- orthorhombic CrO3 in Ama2, no. 40, O-site F, site 4b at 0.25 0.28 0.13: r2SCAN+rVV10 with HSE06 band edges transition level ε(+1/0) measured from the VBM 1.69 eV, transition level ε(+1/0) measured down from the CBM 1.72 eV